Calculations on the point defect H_i in norbergite-type Al3BO6 with BEEF-vdW yield a binding energy of one added H atom of -3.89 eV, a volume that one added H atom takes up of 3.6 Å³ and a change of the cell's net moment with one H atom added of 1 μB.